Calculated properties

Cl3HgRb (No. 62) was studied in r2SCAN+rVV10, where its net moment per formula unit equals 0.00 μB.
UPtGa (P-62m) was studied in PBEsol (remark: other calculations of this phase find no net moment), where its magnetic moment per formula unit equals 2.03 μB.
trigonal HfMo2O8 (No. 164) was studied in HSE06, where its total spin moment equals 0.00 μB per formula unit.
Within r²SCAN, LaMg10Pd2 (No. 69) is found to have a net magnetic moment of 0.00 μB/formula unit.
rock salt NpP was studied in r2SCAN+rVV10, where its magnetic moment equals 3.85 μB per formula unit.
δ-TaN (Fm-3m) was studied in r²SCAN, where its total spin moment equals 0.00 μB per formula unit.
Within MGGAC, CsLi2CeCl6 (R-3) is found to have a magnetic moment of 1.0 μB/formula unit.
Within PBE, CoNiO2 (P2/m) is found to have a total magnetization per formula unit of 0.00 μB.
Within r2SCAN+rVV10, AcFeN2 (P4/nmm) is found to have a total magnetization per formula unit of 0.00 μB.
Within r²SCAN, H8Zr7 (No. 166) is found to have a total magnetic moment of 0.00 μB/formula unit.
Cu2LiP2Y (No. 164) was studied in r²SCAN, where its magnetic moment equals 0.00 μB per formula unit.
Within optB86b-vdW, Ba13O12 (No. 87) is found to have a net magnetic moment of 0.00 μB per formula unit.
Within r²SCAN, EuLi2O7Ta2 (No. 139) is found to have a net magnetic moment of 0.00 μB/formula unit.
La7O48SrY24 (No. 2) was studied in HSE06 (remark: the magnetic order is undecided), where its net moment equals 1.00 μB/formula unit.
CaF6Sr2 (No. 71) was studied in r²SCAN, where its magnetic moment equals 0.00 μB per formula unit.
O2Rb2Sn (No. 2) was studied in r2SCAN+rVV10, where its total magnetic moment equals 0.00 μB per formula unit.